LaY4 in I4/m / r2SCAN meta-GGA / net moment: 0.00 μB/formula unit
D03-ordered Fe3Al / AM05 / net moment: 5.85 μB/formula unit